* elpasolite Rb₂NaCoF₆: HSE06 hybrid DFT (remark: other calculations of this phase find no net moment) net magnetic moment 4.0 μB per formula unit
* GdBiO3 in P3m1: r2SCAN meta-GGA magnetic moment 0.00 μB/formula unit